According to MACE-MPA-0 (machine-learned potential), Ti3Al3CN5 (P3m1) has a unit cell volume of 111.2 Å³ and a number of formula units Z of 1.
According to LDA, K2CdF2Br2 (P4/mmm) has a unit cell volume (7 atoms) of 169.7 Å³.
At the SevenNet-0 (machine-learned potential) level, CaLaCd2 (Fm-3m) shows a cell volume (Z = 4) of 473.0 Å³.
At the PBEsol level, CeAu4ZnGa (I-4m2) shows a unit cell volume (Z = 2) of 256.6 Å³.
At the rev-vdW-DF2 level, EuGa2Se4 (Fddd) shows a conventional cell volume of 5824 Å³ and a number of formula units Z of 32.
At the PBEsol level, KAuTe (P63/mmc) shows a cell volume V (6 atoms) of 184.3 Å³ and a volume per atom of 30.72 Å³.
At the revPBE level, rutile TiO2 shows a unit cell volume (Z = 2) of 65.12 Å³ and a volume per atom of 10.85 Å³.
According to r2SCAN, Ga2TaAsO8 (Cmmm) has a cell volume (Z = 2) of 244.4 Å³.
At the rev-vdW-DF2 level, Al2CF2 (R-3m) shows a volume of the conventional unit cell (hexagonal axes) of 160.3 Å³ and a number of atoms in the cell of 15.
At the PBEsol level, Sc6Cu4AlIn (Cmmm) (remark: doubtful: it relaxed to a cell whose proportions differ from the given one's by over 8%) shows a unit cell volume of 428.4 Å³ and a number of formula units Z of 2.
According to PET-OMAD-S (machine-learned potential), W2Pt2AlCu (P21/m) has a unit cell volume (Z = 2) of 173.9 Å³.
According to SevenNet-0 (machine-learned potential), MgZn2O3 (C222) has a unit cell volume (Z = 4) of 297.4 Å³.
At the r2SCAN level, Ca2SF2 (P-3m1) shows a unit cell volume of 86.30 Å³, a number of formula units Z of 1 and a volume per atom of 17.26 Å³.
According to PBEsol, Ca2TiGeO6 (R-3) has a volume of the conventional unit cell (hexagonal axes, Z = 3) of 321.6 Å³.
At the PBEsol level, Ag13In2 (P-1) shows a volume of the unit cell of 258.8 Å³ and a number of atoms in the cell of 15.
At the optB88-vdW level, In2SeS (R3m) shows a conventional cell volume (hexagonal axes) of 348.5 Å³ and a number of formula units Z of 3.
At the r2SCAN level, defect chalcopyrite ZnGa2Se4 shows a cell volume V of 338.8 Å³ and a number of atoms in the cell of 14.
According to r2SCAN, BaCa2S3 (P-3m1) has a unit cell volume (Z = 1) of 157.6 Å³.
At the r2SCAN level, In4GeSb2Te (I-42m) shows a volume of the conventional unit cell (16 atoms) of 544.1 Å³.
According to r2SCAN, Pt16Sn16S15 (P1) has a conventional cell volume of 931.5 Å³, a number of atoms in the cell of 47 and a volume per atom of 19.82 Å³.
At the HSE06+D3 level, BaIn2O4 (R-3m) shows a volume of the conventional unit cell (hexagonal axes) of 356.2 Å³, a number of formula units Z of 3 and a volume per atom of 16.96 Å³.
According to PBE, BaF2 (P63mc) has a volume of the unit cell (Z = 2) of 120.8 Å³.
According to r2SCAN, NaBaTa2O5N (P4mm) has a unit cell volume of 131.6 Å³, a number of formula units Z of 1 and a volume per atom of 13.16 Å³.
At the HSE06 level, VRuCoPd (Pmmm) shows a volume of the conventional unit cell (Z = 1) of 50.22 Å³.